First-principles data

tetragonal Ba2YTaO6 (space group P4/mmm); MACE-MPA-0+D3(BJ) (machine-learned potential); conventional cell volume (10 atoms) 153.7 Å³; volume per atom 15.37 Å³
Ga5P4Sb (space group R3m); r2SCAN+SOC; conventional cell volume (hexagonal axes) 655.0 Å³; number of formula units Z 3; volume per atom 21.83 Å³
monoclinic MgHg2Cl6 (space group C2/m); rVV10; conventional cell volume (18 atoms) 452.0 Å³
triclinic Bi16TiO19(SO3)7 (space group P1); HSE06; conventional cell volume (64 atoms) 960.0 Å³; volume per atom 15.00 Å³
NpSbSe (space group P4/nmm); HSE06; conventional cell volume 157.3 Å³; number of atoms in the cell 6
tetragonal Sc4Rh8TlInAl2 (space group I4/mmm); BEEF-vdW; conventional cell volume (32 atoms) 518.9 Å³
hexagonal LuO (space group P63/mmc); r²SCAN; conventional cell volume 51.97 Å³; number of formula units Z 2
triclinic SrAs2Se2S2 (space group P1); HSE06; conventional cell volume (7 atoms) 199.8 Å³; volume per atom 28.54 Å³
CdZn3Te4 (space group P3m1); PET-MAD-S 1.6 (machine-learned potential); conventional cell volume 240.8 Å³; number of atoms in the cell 8; volume per atom 30.10 Å³
rhombohedral Cs2LuScS4 (space group R-3m); GGA-PBEsol; conventional cell volume (hexagonal axes) 619.1 Å³; number of formula units Z 3
Pb2SSe (space group Pmm2); GGA-PBE; conventional cell volume 115.3 Å³; number of atoms in the cell 4
monoclinic AuSb3Se3 (space group P21/m); r2SCAN+rVV10; conventional cell volume 365.1 Å³; number of formula units Z 2
orthorhombic NbMoRh2Pt2Zn2 (space group C222); SevenNet-l3i5 (machine-learned potential); conventional cell volume (Z = 2) 242.8 Å³
orthorhombic Hf2MoMnAl2 (space group Amm2); PET-OMat-S (machine-learned potential); conventional cell volume (24 atoms) 400.4 Å³; volume per atom 16.68 Å³
cubic Ca3AlO (space group Pm-3m); PET-OMat-S (machine-learned potential); conventional cell volume (5 atoms) 113.9 Å³
AlTlS2 (space group P63/mmc); GGA-PBEsol; conventional cell volume (Z = 2) 161.3 Å³; volume per atom 20.16 Å³
MgHfPtZn (space group F-43m); r²SCAN; conventional cell volume (16 atoms) 270.0 Å³
cubic CsRbNaYCl6 (space group F-43m); GGA-PBEsol; conventional cell volume (40 atoms) 1196 Å³; volume per atom 29.90 Å³
orthorhombic LaTi3SnBi3 (space group Fmmm); r²SCAN; conventional cell volume (64 atoms) 1558 Å³
trigonal InGaPAs (space group P3m1); PET-OMat-S (machine-learned potential); conventional cell volume 100.6 Å³; number of formula units Z 1
tetragonal Th3Si2 (space group P4/mbm); BLYP; conventional cell volume (10 atoms) 270.9 Å³; volume per atom 27.09 Å³
tetragonal Ta7W (space group P-4m2); r²SCAN; conventional cell volume 145.8 Å³; number of atoms in the cell 8
LiSrSb (space group P-6m2); SevenNet-l3i5 (machine-learned potential); conventional cell volume (3 atoms) 87.89 Å³
BiI2Br (space group P1); LDA; conventional cell volume (Z = 2) 297.0 Å³